First-principles data

With r2SCAN meta-GGA, we obtain for monoclinic Ba2B6O9(OH)4 (P2_1, No. 4) a shear elastic modulus of 42.3 GPa, a Young's modulus of 105 GPa, a Poisson ratio of 0.24, a theoretical density of 3.69 g cm⁻³, a bulk modulus of 64.9 GPa and a universal anisotropic index of 0.77.